Computed values

* PdCoSc2C [P4/mmm]: DFT (r2SCAN) field gradient Vzz (Sc) -7.12 ×10²¹ V/m², field gradient's asymmetry (Sc) 0.21, quadrupole coupling size (Sc) 37.9 MHz, highest NQR line (Sc) 8.08 MHz, field gradient Vzz (Co) -8.80 ×10²¹ V/m², field gradient's asymmetry (Co) 0.00